When electrons as charge carriers in O3SnSr (Imma, No. 74) is calculated with HSE06 + SOC, the Seebeck coefficient at 900 K and a carrier concentration of 1e+18 cm⁻³ is -489 uV/K, the Seebeck coefficient at 900 K and a carrier concentration of 1e+19 cm⁻³ is -294 uV/K and the Seebeck coefficient at 900 K and a carrier concentration of 1e+20 cm⁻³ is -121 uV/K.